DFT results

r²SCAN run on InTi4N3 (P63/mmc) finished: cell volume (Z = 2) = 189.0 Å³, volume per atom = 11.81 Å³
GGA-PBEsol run on SiGe5N8 (#6) finished: cell volume = 168.4 Å³, number of formula units Z = 1
r2SCAN-L run on Ta4AuC2As (#187) finished: cell volume = 117.3 Å³, number of atoms in the cell = 8, volume per atom = 14.66 Å³
r²SCAN run on GaP (#136) finished: cell volume (Z = 4) = 170.7 Å³